Calculated properties

Calculations on Ca₅N₂SeS (Cm) with HSE06 hybrid DFT yield a volume of the conventional unit cell (Z = 2) of 383.5 Å³.
Calculations on Co₁₆Pr₆Ge₆Si (Fm3̄m) with GGA-PBE yield a cell volume V of 1776 Å³ and a number of formula units Z of 4.
Calculations on RuSnSr₂O₆ (I4/m) with SevenNet-0 (machine-learned potential) (remark: not the ground state) yield a unit cell volume (20 atoms) of 265.5 Å³.
Calculations on Al₂CuLi₃O₄F₂ (P3̄m1) with r2SCAN meta-GGA yield a cell volume V of 109.4 Å³ and a number of atoms in the cell of 12.